Crystal  Space group  Method  Unit cell volume [Å³]  Number of formula units Z
ScIn$_3$Se$_6$  C2/m, no. 12  r2SCAN+rVV10  505.6  2
KNi$_{10}$Ge$_5$  P4/mmm, no. 123  DFT (r2SCAN)  226.2  1